Computed values

[r2SCAN+U] AuAsO4 [C2/c]: magnetic moment = 0.00 μ_B/atom
[r2SCAN+U] HfVSi2O7 [C2]: rigidity modulus = 77.5 GPa, modulus of elasticity = 201 GPa, Poisson's coefficient ν = 0.29, mass density = 5.15 g cm⁻³, K = 161 GPa, Ranganathan–Ostoja-Starzewski anisotropy index = 0.73
[r²SCAN] Ba3SrMg2Te2O12 [R3m] (remark: signs depend on the cell's orientation): optical-phonon contribution to the Pockels tensor element r22 = 0.45 pm/V, optical-phonon contribution to the Pockels tensor element r33 = -0.45 pm/V, optical-phonon contribution to the Pockels tensor element r51 = 0.34 pm/V, optical-phonon contribution to the Pockels tensor element r13 = 0.28 pm/V
[r²SCAN] Ta4AlB10 [P6/mmm]: Ta 5d partial density of states at the Fermi level per eV per Ta atom = 0.56, Al 3p partial density of states at the Fermi level per eV per Al atom = 0.031, B 2p partial density of states at the Fermi level per eV per B atom = 0.089